Ti5Al2C3 [R-3m], dilute Zr solute; r²SCAN (remark: it replaces Ti); ΔH_soln (at solute saturation) 0.56 eV; solute relaxation volume 5.7 Å³ per solute atom